r2SCAN + spin-orbit coupling gives Rh₃Cr [P6₃/mmc] an orbital contribution to the Rh magnetic moment with spins oriented along the c axis of -0.011 μ_B and a Rh orbital moment for magnetization along the a axis of -0.006 μ_B.
r2SCAN + spin-orbit coupling gives La2FeAuN [P4/mmm] an orbital contribution to the Fe magnetic moment with spins oriented along the c axis of 0.077 μ_B, a Fe orbital moment for magnetization along the a axis of 0.036 μ_B and an Au orbital moment for magnetization along the a axis of -0.003 μ_B.
r2SCAN + spin-orbit coupling gives Co₂NbMg [Fm3̄m] an orbital contribution to the Co magnetic moment with spins oriented along the c axis of 0.050 μ_B and a Co orbital moment for magnetization along the a axis of 0.050 μ_B.
r2SCAN + spin-orbit coupling predicts that RuFeTaTi [F4̄3m] has an orbital contribution to the Fe magnetic moment with spins oriented along the c axis of 0.031 μ_B and a Ru orbital moment for magnetization along the a axis of 0.002 μ_B.
r2SCAN + spin-orbit coupling gives CrAg₂BaS₄ [I4̄2m] an orbital contribution to the Cr magnetic moment with spins oriented along the c axis of -0.023 μ_B and a Cr orbital moment for magnetization along the a axis of -0.019 μ_B.
r2SCAN + spin-orbit coupling gives HgCrBr3 [R-3] an orbital contribution to the Cr magnetic moment with spins oriented along the c axis of 0.015 μ_B, an orbital contribution to the Br magnetic moment with spins oriented along the c axis of 0.004 μ_B, a Cr orbital moment for magnetization along the a axis of 0.013 μ_B and a Br orbital moment for magnetization along the a axis of 0.004 μ_B.
r2SCAN + spin-orbit coupling predicts that Al₄NiMn₃ [P4/mmm] has an orbital contribution to the Ni magnetic moment with spins oriented along the c axis of 0.002 μ_B and a Ni orbital moment for magnetization along the a axis of 0.000 μ_B.
r2SCAN + spin-orbit coupling predicts that AlCoFeMn [F4̄3m] has a Mn orbital moment for magnetization along the a axis of 0.010 μ_B, a Fe orbital moment for magnetization along the a axis of 0.052 μ_B and a Co orbital moment for magnetization along the a axis of 0.043 μ_B.
r2SCAN + spin-orbit coupling gives ScZrFeRh [P4mm] an orbital contribution to the Rh magnetic moment with spins oriented along the c axis of 0.008 μ_B.
r2SCAN + spin-orbit coupling gives TaFeRhZn [F-43m] an orbital contribution to the Fe magnetic moment with spins oriented along the c axis of 0.055 μ_B.
r2SCAN + spin-orbit coupling predicts that CrPd9Bi2 [P4/mmm] has a Bi orbital moment for magnetization along the a axis of -0.002 μ_B.
r2SCAN + spin-orbit coupling gives Ni₂FeNb [P4/mmm] an orbital contribution to the Nb magnetic moment with spins oriented along the c axis of -0.016 μ_B, an orbital contribution to the Fe magnetic moment with spins oriented along the c axis of 0.044 μ_B, an orbital contribution to the Ni magnetic moment with spins oriented along the c axis of 0.006 μ_B, a Nb orbital moment for magnetization along the a axis of -0.007 μ_B and a Ni orbital moment for magnetization along the a axis of 0.005 μ_B.
r2SCAN + spin-orbit coupling predicts that V₂Cs₃Cl₉ [P6₃/mmc] has an orbital contribution to the V magnetic moment with spins oriented along the c axis of -0.019 μ_B and a V orbital moment for magnetization along the a axis of -0.036 μ_B.
r2SCAN + spin-orbit coupling gives V3MoRu2 [P4/mmm] an orbital contribution to the Ru magnetic moment with spins oriented along the c axis of 0.007 μ_B.
r2SCAN + spin-orbit coupling gives MnGeOS [P4/nmm] a Ge orbital moment for magnetization along the a axis of -0.001 μ_B.
r2SCAN + spin-orbit coupling predicts that V2Mn3Si [Cmmm] has a V orbital moment for magnetization along the a axis of -0.020 μ_B and a V orbital moment for magnetization along the b axis of -0.020 μ_B.
r2SCAN + spin-orbit coupling predicts that CoNi14Zn [Amm2] has an orbital contribution to the Co magnetic moment with spins oriented along the c axis of 0.085 μ_B.
r2SCAN + spin-orbit coupling gives Co3NiPt4 [I4/mmm] an orbital contribution to the Ni magnetic moment with spins oriented along the c axis of 0.039 μ_B.
r2SCAN + spin-orbit coupling predicts that D022 Pt₃V has a V orbital magnetic moment (spin quantization axis along [1 1̄ 0]) of 0.059 μ_B.
r2SCAN + spin-orbit coupling predicts that IrPtCaO₆ [P3̄1c] has a Pt orbital magnetic moment (spin quantization axis along [1 1̄ 0]) of 0.052 μ_B and an Ir orbital magnetic moment (spin quantization axis along [1 1̄ 0]) of 0.050 μ_B.
r2SCAN + spin-orbit coupling gives PtFeMo₂ [P4/mmm] an orbital contribution to the Fe magnetic moment with spins oriented along the c axis of 0.050 μ_B and a Fe orbital moment for magnetization along the a axis of 0.046 μ_B.
r2SCAN + spin-orbit coupling predicts that Al₂W₃V₃ [R32] has an orbital contribution to the W magnetic moment with spins oriented along the c axis of -0.004 μ_B and a W orbital moment for magnetization along the a axis of -0.006 μ_B.
r2SCAN + spin-orbit coupling predicts that Au₂Pd₃Mn [Cmmm] has an Au orbital moment for magnetization along the a axis of 0.015 μ_B.
r2SCAN + spin-orbit coupling gives MoCrIr2 [Pmm2] an orbital contribution to the Cr magnetic moment with spins oriented along the c axis of 0.055 μ_B and a Cr orbital moment for magnetization along the b axis of 0.034 μ_B.
r2SCAN + spin-orbit coupling gives Rb2KFeF6 [Fm-3m] a Fe orbital moment for magnetization along the a axis of 0.008 μ_B.
r2SCAN + spin-orbit coupling gives AgPt₉Cr₂ [P4/mmm] an orbital contribution to the Cr magnetic moment with spins oriented along the c axis of 0.092 μ_B and a Cr orbital magnetic moment (spin quantization axis along [110]) of 0.098 μ_B.
r2SCAN + spin-orbit coupling gives Zn₂Rh₄MnGe [P4/mmm] an orbital contribution to the Rh magnetic moment with spins oriented along the c axis of -0.004 μ_B.
r2SCAN + spin-orbit coupling predicts that CoRb₅O₂Se [P4/mmm] has a Co orbital moment for magnetization along the a axis of 0.066 μ_B.
r2SCAN + spin-orbit coupling predicts that Pd₆NiMn₂ [Fmmm] has a Ni orbital moment for magnetization along the a axis of 0.055 μ_B and a Ni orbital moment for magnetization along the b axis of 0.054 μ_B.
r2SCAN + spin-orbit coupling gives Pd₆Fe₂B [Fm3̄m] a Pd orbital moment for magnetization along the a axis of 0.013 μ_B.
r2SCAN + spin-orbit coupling gives VMnTlS₃ [Cmcm] an orbital magnetic moment of vanadium with spins along [−0.24 1 0.02] of -0.024 μ_B.
r2SCAN + spin-orbit coupling predicts that Ru₃V [P6₃/mmc] has an orbital contribution to the V magnetic moment with spins oriented along the c axis of -0.011 μ_B and a V orbital moment for magnetization along the a axis of -0.010 μ_B.